Compound, Space group, Case, Method, Result
MgZr₃C, "Pm3̄m, #221", -, DFT (r2SCAN), min. optical phonon freq. at Γ (imag. as negative) 176.6 1/cm
MgSc₂Al, "Fm3̄m, #225", in the unit cell of MgY₂Al, DFT (r2SCAN), theoretical band gap 0.00 eV